Calculated properties

Pt2Rh [I4/mmm]
functional: PBEsol+DMFT
linear specific heat coefficient γ: 16.491 mJ/(mol K²)

V2WSi6 [C222]
functional: PBEsol+DMFT
linear specific heat coefficient γ: 12.402 mJ/(mol K²)

iron cobalt silicide (Fe3CoSi4) [R3], biaxially strained by +3.6% in the (0001) plane, cell otherwise fixed
functional: PBEsol+DMFT
linear specific heat coefficient γ: 48.256 mJ/(mol K²)

CoAu2CuSn2 intermetallic [Immm], -0.75% uniaxial strain parallel to [100]
functional: PBEsol+DMFT
remark: not the ground state
linear specific heat coefficient γ: 16.470 mJ/(mol K²)

PdAu [C2/m]
functional: PBEsol+DMFT
linear specific heat coefficient γ: 1.582 mJ/(mol K²)

Y4Co2Sn5 intermetallic [C2/m]
functional: PBEsol+DMFT
linear specific heat coefficient γ: 21.88 mJ/(mol K²)

lanthanum platinum rhodium germanide (LaPtRhGe2) [P4/nmm]
functional: PBEsol+DMFT
linear specific heat coefficient γ: 5.490 mJ/(mol K²)

TiV2 intermetallic [Fd-3m]
functional: PBEsol+DMFT
linear specific heat coefficient γ: 26.967 mJ/(mol K²)